Q: What does PBE+D3(BJ) give for trigonal AgGaSeTe (space group P3m1)?
A: The unit cell volume is 223.0 Å³ and the number of formula units Z is 2.

Q: What does PET-OMat-S (machine-learned potential) give for monoclinic CaMn₂Bi₂ (space group P2₁/m) (remark: not the ground state)?
A: The unit cell volume (Z = 2) is 249.5 Å³.

Q: What does r2SCAN+rVV10 give for hexagonal WOs₃ (space group P6₃/mmc)?
A: The unit cell volume (Z = 2) is 114.7 Å³.

Task: estimate the r2SCAN result for cubic erbium arsenide (space group Fm3̄m).
Answer: unit cell volume (Z = 4) 189.8 Å³

Q: What does EAM (force field) give for orthorhombic Fe₂PtNi₅ (space group Cmmm)?
A: The unit cell volume is 180.2 Å³, the number of formula units Z is 2 and the volume per atom is 11.26 Å³.

Q: What does r2SCAN+D3(BJ) give for Rh3Mg2In (space group P4/mmm)?
A: The unit cell volume (Z = 1) is 90.32 Å³ and the volume per atom is 15.05 Å³.

Task: estimate the WC result for orthorhombic ZrV₂C₂ (space group Immm).
Answer: unit cell volume (10 atoms) 121.7 Å³

Task: estimate the r2SCAN result for orthorhombic La₃Pt₅Zn₆ (space group Pmmn).
Answer: unit cell volume 534.0 Å³ and number of atoms in the cell 28

Task: estimate the r2SCAN result for monoclinic ScZr₃C₄ (space group P2/c).
Answer: unit cell volume 208.0 Å³, number of formula units Z 2 and volume per atom 13.00 Å³

Task: estimate the PBEsol result for rhombohedral Cd₃ZnS₂Te₂ (space group R3m).
Answer: unit cell volume (hexagonal axes) 663.5 Å³ and number of formula units Z 3

Q: What does PBEsol give for CsCl-type CaHg (space group Pm-3m)?
A: The unit cell volume (Z = 1) is 51.58 Å³.

Task: estimate the TM result for triclinic TlGaCl₃F₃ (space group P1).
Answer: unit cell volume 145.8 Å³ and number of atoms in the cell 8